DFT results

formula; space group; case; theory; remark; result
Sc6Ru2Al; Immm, #71; -; DFT-r2SCAN; -; V/N 21 Å3/atom
orthorhombic LaYO3; Pnma; -; DFT-r2SCAN; -; "self-trapped hole level depth 1.52 eV; energy gain upon hole self-trapping 0.43 eV; depth of the self-trapped hole level on O 1.52 eV"
Tl2Sr2US6; C2/m, #12; -; r2SCAN+rVV10; -; "formation energy relative to the convex hull 61 meV per atom; cohesive energy 4.51 eV atom⁻¹; D_calc 5.20 g/cm³; E_form (SOC) -1.492 eV atom⁻¹"
Li6Ni2O7; P-1, #2; -; r2SCAN+U shifted to the HSE06 gap; -; "refractive index at 589 nm at 17° to the c axis 2.83; refractive index at 589 nm in a direction 44° from the a axis 3.06; principal refractive index at 589 nm (40° from b) 4.43"
PbMg2ZnSe4; Pm, #6; -; SevenNet-l3i5 (machine-learned potential); -; V/N 29 Å3/atom
cesium hexachlororuthenate; Fm-3m, #225; -; DFT-PBEsol; -; maximum spin magnetic moment on a single atom 1.307 μ_B
Ba2MnMoO6; R-3m, #166; -; r2SCAN+U; -; "number of 5p electrons per barium atom in filled states 5.9; centre of gravity of the occupied Ba 5p states with respect to the top of the valence band -12.19 eV; number of 3d electrons per manganese atom in filled states 5.2; centre of gravity of the occupied Mn 3d states with respect to the top of the valence band -2.75 eV; number of 4d electrons per molybdenum atom in filled states 3.3; centre of gravity of the occupied Mo 4d states with respect to the top of the valence band -5.53 eV"
C0.53Si0.26N0.14O0.07 glass (density 2.955 g/cm³); -; -; r2SCAN+rVV10; "a learned potential made the glass; this method failed its lab check; its conductivities tend to be low"; "thermal conductivity (Allen-Feldman, 300 K) 1.31 W/(m K); thermal diffusivity coefficient at 300 K 0.618 mm²/s"
RhPt2Cu8; C2/m, #12; -; DFT-r2SCAN; -; ρλ product along the least favorable axis 19.8 ×10⁻¹⁶ Ω m²
RbNdMo2O8; Pbcn, #60; F_{O}, defect on 8d at 0.23, 0.41, 0.68, under the growth conditions where it forms most easily; r2SCAN with HSE06 band edges; -; "E_f(q = +1, EF = E_VBM) -2.46 eV; E_f(q = 0, EF = E_VBM) 1.42 eV; E_f(q = -1, EF = E_VBM) 6.45 eV"
YCr0.75P0.25O4; I4122, #98; random-alloy phase; r2SCAN+U; -; ΔHf -2.9 eV atom⁻¹
Sr2Mn3(HPO4)2(PO4)2; P21/c, #14; -; r2SCAN+U; -; "Néel temperature 6.5 K; magnetic transition temperature from mean-field theory (MFT) 14 K; Weiss constant θ -6.7 K; bandwidth of the spin-wave dispersion 2.0 meV; speed of the fastest magnons 0.53 km s⁻¹"
SrSnO3; P21/c; -; DFT-r2SCAN; -; "mean atoms-in-molecules (AIM) charge on Sr 1.61 e; mean atoms-in-molecules (AIM) charge on Sn 2.51 e; mean atoms-in-molecules (AIM) charge on O -1.37 e"
ordered Mg0.25Cd0.75Se0.5Te0.5; P3m1, #156; S_{Se} (site 1 of 4), on 1 of 12 sublattice sites; HSEsol; -; "calculated widest gap in the density of states around EF 1.102 eV; calculated E_LUMO − E_HOMO 1.102 eV"
La2Ni3CuGa4; P-4m2; -; DFT-r2SCAN; -; ρλ product along the least favorable axis 23.7 ×10⁻¹⁶ Ω m²
Cu2CdSnSe2S2(1 0 0) surface; Fmm2, #42; terminated by CdSnS2 over Cu2Se2, from the bulk band edges; DFT-HSE06; -; E_vac − E_VBM 5.4 eV